Calculated properties

r2SCAN+rVV10 gives CaPdTe [F-43m] (remark: without LO-TO splitting) a highest zone-center phonon frequency of 196 cm⁻¹. PET-OMAD-S (machine-learned potential) gives YTlTe2 [R-3m, no. 166] (remark: without LO-TO splitting) a highest zone-center phonon frequency of 176 cm⁻¹. DFT-r2SCAN predicts that Na2PdSe2 [Cmc21] (remark: without LO-TO splitting) has a highest zone-center phonon frequency of 237 cm⁻¹. DFT-PBEsol predicts that ScAu2 [I4/mmm] (remark: without LO-TO splitting) has a highest zone-center phonon frequency of 220 cm⁻¹.